Computed values

- tetragonal Ta2CN [P4/mmm, #123]: PET-OMAD-S (machine-learned potential) unit cell volume (Z = 1) 42.76 Å³
- monoclinic nickel titanium telluride (Ni3TiTe5) [P21/m, #11]: r²SCAN+rVV10 volume of the unit cell (Z = 8) 1655 Å³